Compound; Symmetry; Method; Field gradient Vzz (In) [×10²¹ V/m²]; Field gradient's asymmetry (In); Quadrupole coupling size (In) [MHz]; Highest NQR line (In) [MHz]
Ba3In2Sb4; Pnnm, orthorhombic; r²SCAN+rVV10; -3.83; 0.65; 71.5; 11.5